{"formula": "NaSn2As3", "sg": "P-3m1", "xc": "r2SCAN", "unit cell volume (Z = 1) [Å³]": 145.4, "volume per atom [Å³]": 24.24}
{"formula": "HgN6", "sg": "P21/c, monoclinic", "xc": "PET-OMat-S+D3(BJ) (machine-learned potential)", "cell volume V [Å³]": 478.9, "number of atoms in the cell": 28}
{"formula": "Er5Ni2Pr3Sn2", "sg": "F-43m, cubic", "xc": "PBE", "unit cell volume (96 atoms) [Å³]": 2559}
{"formula": "Hf3N6NbZr2", "sg": "C2/m, monoclinic", "xc": "r2SCAN", "unit cell volume (24 atoms) [Å³]": 278.9}